Computed values

| crystal | symmetry | theory | compression modulus [GPa] |
|---|---|---|---|
| Rh₆Zn₅Ge | Cmmm, no. 65 | r2SCAN | 201 |
| Ca₁₂Ga₈Al₃Si₁₂AsN₃₆ | P1, no. 1 | r2SCAN | 170 |
| NbNi₈ | I4/mmm, no. 139 | SevenNet-0 (machine-learned potential) | 208 |
| CoPt2Pd2 | I4mm | EAM (force field) | 249 |